Simulation summary

N-Si glass (42.9 at.% Si, balance N), Zr substituting for Si (ZrSi)
functional: HSE06 hybrid DFT
remark: this method failed its lab check in oxides; a learned potential made the glass
standard deviation of the (0/-1) charge transition level above the VBM across sites: 0.37 eV

amorphous TiO2, Cu on Ti's site
functional: HSE06 hybrid DFT
remark: this method failed its lab check; a learned potential made the glass
standard deviation of the (-1/-2) charge transition level above the VBM across sites: 0.07 eV
standard deviation of the (-2/-3) charge transition level above the VBM across sites: 0.15 eV